DFT results

calcium tin telluride (CaSn2Te3) in Immm by r²SCAN+rVV10 -> hole mass (along b) 0.081 m_e, hole mass (along a) 0.19 m_e, hole mass (along c) 0.33 m_e
silver hexafluorotitanate in P42/mnm by r²SCAN -> hole mass (in the ab plane) 20 m_e, hole mass (along c) 5.9 m_e
C12H12Cl2GaN in P21 by r²SCAN+rVV10 -> hole mass (at 12° from [101]) 21 m_e
lithium peroxide in P-6m2 by r²SCAN -> hole mass (in the ab plane) 3.4 m_e, hole mass (along c) 1.9 m_e
rubidium thallium gold oxide (RbTl2AuO2) in Pnnm by r²SCAN+rVV10 -> hole mass (along a) 2.2 m_e, hole mass (along b) 2.3 m_e, hole mass (along c) 2.3 m_e
ErMoO4Cl in C2/m by r²SCAN -> hole mass (along c) 0.55 m_e
cesium lutetium cadmium telluride (CsLuCdTe3) in Cmcm by r²SCAN+rVV10 -> hole mass (along a) 0.21 m_e, hole mass (along c) 0.91 m_e, hole mass (along b) 2.6 m_e
TlHoGeBr6 in P312 by r²SCAN+rVV10 -> hole mass (in the ab plane) 1.5 m_e, hole mass (along c) 2.2 m_e